Task: estimate the HSE06 hybrid DFT result for intermetallic HfScCu (space group P4/mmm).
Answer: lowest optical phonon at the zone centre (negative if imaginary) 44.45 cm⁻¹

Task: estimate the r2SCAN meta-GGA result for the gallium aluminum nitride GaAl₂N₃ (space group P4/nmm) (at 5 GPa).
Answer: lowest optical phonon at the zone centre (negative if imaginary) 155.2 cm⁻¹, mean lattice thermal conductivity at 300 K 26.83 W/(m K), lattice thermal conductivity across the c axis at 300 K 30.49 W/(m K), lattice thermal conductivity along the c axis at 300 K 19.51 W/(m K) and mean lattice thermal conductivity at 300 K with a single isotope of each element 27.02 W/(m K)

Q: What does HSE06 hybrid DFT give for Ag1 F6 Te1 (space group Fm3̄m) (+1.6% biaxial strain in the (111) plane)?
A: The lowest optical phonon at the zone centre (negative if imaginary) is 35.66 cm⁻¹.

Task: estimate the DFT (PBEsol) result for Cu2 Hg1 S1 Se1 Si1 Te2 (space group Cm) (+3.6% shear strain between [001] and [010]).
Answer: lowest optical phonon at the zone centre (negative if imaginary) 23.01 cm⁻¹

Q: What does AM05 give for the cesium sodium antimonide CsNa₂Sb (space group Fm3̄m)?
A: The lowest optical phonon at the zone centre (negative if imaginary) is 59.41 cm⁻¹.

Task: estimate the vdW-DF3-opt2 result for SrSi2-type barium silicide (+1.5% uniaxial strain along [001], other dimensions held).
Answer: lowest optical phonon at the zone centre (negative if imaginary) 54.66 cm⁻¹

Q: What does DFT (PBEsol) give for cadmium monosulfide (space group P4₂/mnm)?
A: The lowest optical phonon at the zone centre (negative if imaginary) is 18.44 cm⁻¹.

Q: What does r2SCAN meta-GGA give for the barium strontium antimonide Ba₂SrSb₂ (space group P3̄m1)?
A: The lowest optical phonon at the zone centre (negative if imaginary) is 59.62 cm⁻¹, the mean lattice thermal conductivity at 300 K is 0.954 W/(m K), the lattice thermal conductivity across the c axis at 300 K is 0.911 W/(m K), the lattice thermal conductivity along the c axis at 300 K is 1.040 W/(m K) and the mean lattice thermal conductivity at 300 K with a single isotope of each element is 0.955 W/(m K).

Q: What does DFT (PBEsol) give for AgCuInGaTe4 (space group I-4)?
A: The lowest optical phonon at the zone centre (negative if imaginary) is 39.55 cm⁻¹.

Q: What does DFT (PBEsol) give for TaPb2CGe2 (space group I-4m2)?
A: The lowest optical phonon at the zone centre (negative if imaginary) is -49.92 cm⁻¹.

Task: estimate the LDA+SOC result for 4H-gold.
Answer: lowest optical phonon at the zone centre (negative if imaginary) 30.80 cm⁻¹

Q: What does r2SCAN meta-GGA give for the hafnium zirconium titanium nitride Hf₂ZrTi₃N₆ (space group C2/m) (+1.6% uniaxial strain along [100], other dimensions held)?
A: The lowest optical phonon at the zone centre (negative if imaginary) is 58.11 cm⁻¹.